DFT results

Q: What does r2SCAN meta-GGA give for ZrZn₁₂ (space group No. 139)?
A: The formation energy is -0.2 eV/atom.

Task: estimate the SCAN+rVV10 result for Fe3Tl2B2 (space group Cmmm) (remark: doubtful: it includes the strain energy of another functional's geometry).
Answer: formation energy 0.3 eV/atom

Task: estimate the MACE-MPA-0 (machine-learned potential) result for Tl4IrS4 (space group C2/m).
Answer: formation energy -0.2 eV/atom

Task: estimate the r2SCAN+U+rVV10 result for K6Na2MnMo6O24·12H2O (space group R-3m).
Answer: formation energy -1.6 eV/atom

Task: estimate the TM result for V₂Ta (space group No. 164).
Answer: formation energy 0.1 eV/atom

Task: estimate the r2SCAN meta-GGA result for Ag₂PbTiF₈ (space group No. 10).
Answer: formation energy -2.5 eV/atom

Task: estimate the r2SCAN+rVV10 result for USe₂I₂ (space group No. 2).
Answer: formation energy -1.1 eV/atom

Q: What does r2SCAN meta-GGA give for CsCaH₂F (space group No. 123)?
A: The formation energy is -1.6 eV/atom.

Task: estimate the r2SCAN meta-GGA result for CaZn₃Al₂ (space group No. 63).
Answer: formation energy -0.2 eV/atom

Task: estimate the r2SCAN meta-GGA result for Ni₃InGe₂ (space group No. 191).
Answer: formation energy -0.3 eV/atom

Q: What does r2SCAN meta-GGA give for NbV3C2As2 (space group P3m1)?
A: The formation energy is -0.6 eV/atom.

Q: What does rev-vdW-DF2 give for Re2S2SeTe (space group P3m1)?
A: The formation energy is -0.1 eV/atom.

Task: estimate the r2SCAN meta-GGA result for Hf3B (space group R-3m).
Answer: formation energy -0.4 eV/atom

Q: What does r2SCAN+rVV10 give for K₃As₂Br₉ (space group No. 164)?
A: The formation energy is -1.1 eV/atom.

Task: estimate the r2SCAN meta-GGA result for Ca3Ni4Sn4 (space group I-43m).
Answer: formation energy -0.5 eV/atom

Task: estimate the r2SCAN meta-GGA result for Nb₁₂PtAu₃ (space group No. 47).
Answer: formation energy -0.2 eV/atom